DFT results

[optB86b-vdW] MgHfPtZn (#216): unit cell volume = 269.9 Å³, number of formula units Z = 4
[PET-OMat-S (machine-learned potential)] AgCuIn2Se4 (C2): unit cell volume = 433.7 Å³, number of formula units Z = 2, volume per atom = 27.11 Å³
[WC] SnPbTe₂ (#123): unit cell volume = 131.1 Å³, number of formula units Z = 1, volume per atom = 32.77 Å³
[PBE+D3(BJ)] 2H-WSe₂ (#194): unit cell volume (Z = 2) = 118.8 Å³